PtCuSn2 (P-3m1, trigonal) / PET-OMat-S (machine-learned potential) / conventional cell volume 80.53 Å³ / number of formula units Z 1
AgInSeS (Pm) / r2SCAN meta-GGA / conventional cell volume 212.6 Å³ / number of formula units Z 2
BaAu5 (P6/mmm, hexagonal) / vdW-DF2 / conventional cell volume (6 atoms) 154.0 Å³ / volume per atom 25.67 Å³
GeSi7 (I-42m, tetragonal) / r2SCAN meta-GGA / conventional cell volume 326.4 Å³ / number of formula units Z 2
CaMgF4 (Pmmn, orthorhombic) / PBE+D3(BJ) / conventional cell volume 142.1 Å³ / number of formula units Z 2 / volume per atom 11.85 Å³
SmNiSb2 (P4/nmm) / r2SCAN meta-GGA / conventional cell volume 184.2 Å³ / number of atoms in the cell 8
MgAu5Zn4 (P4/mmm) / r2SCAN meta-GGA / conventional cell volume 159.8 Å³ / number of formula units Z 1
Ru5Mo3 (R32) / PET-OMat-S (machine-learned potential) / conventional cell volume (hexagonal axes, Z = 3) 354.1 Å³
LiNiO2 (C2/c, monoclinic) / CHGNet 0.3.0 (machine-learned potential) / conventional cell volume (Z = 4) 147.1 Å³
Rb2HfBr6 (I4/m, tetragonal) / r2SCAN meta-GGA / conventional cell volume 622.0 Å³ / number of atoms in the cell 18
AlBO3 (P21/c, monoclinic) / r2SCAN meta-GGA / conventional cell volume (20 atoms) 186.0 Å³
SnAu2SbBi2 (Cm, monoclinic) / DFT (PBEsol) / conventional cell volume 322.2 Å³ / number of formula units Z 2 / volume per atom 26.85 Å³
In2Al2P3As (P3m1, trigonal) / GFN1-xTB (tight binding) / conventional cell volume 190.2 Å³ / number of atoms in the cell 8
RbCd4Tl (Cmcm) / r2SCAN meta-GGA / conventional cell volume 709.7 Å³ / number of formula units Z 4
K2GeSi (C2/c, monoclinic) / r2SCAN meta-GGA / conventional cell volume 1022 Å³ / number of formula units Z 8
Ba3In2O5Se (P4/mmm, tetragonal) / DFT (PBEsol) / conventional cell volume (11 atoms) 204.0 Å³